Computed values

Task: estimate the MACE-MPA-0 (machine-learned potential) result for monoclinic SiGe$_{5}$ (P2$_{1}$/m, No. 11).
Answer: unit cell volume (Z = 2) 273.1 Å³